Formula & Symmetry & Case & Functional & Result \\
\hline
tetragonal Ag1 Hg2 In1 S4 & I-42m & +1% uniaxial strain parallel to [001] & r2SCAN+SOC & strain-induced change in total energy 0.184 meV atom⁻¹; axial stress under uniaxial loading (tensile positive) 0.238 GPa \\
trigonal Hg1 Mg3 Se3 Te1 & P3m1 & (11-20) in-plane biaxial strain of -1.2% & GGA-PBEsol & strain-induced change in total energy 1.368 meV atom⁻¹; mean biaxial stress (tension positive) -0.628 GPa \\
trigonal Al6 Cu1 Ir3 & P3m1 & (0001) in-plane biaxial strain of -2% & MACE-MPA-0 (machine-learned potential) & strain-induced change in total energy 12.37 meV atom⁻¹; mean biaxial stress (tension positive) -6.406 GPa \\
InAlSb2 & R3m & +1.6% uniaxial strain along [11-20], other dimensions held & GGA-PBEsol & strain-induced change in total energy 2.097 meV atom⁻¹; axial stress under uniaxial loading (tensile positive) 1.302 GPa \\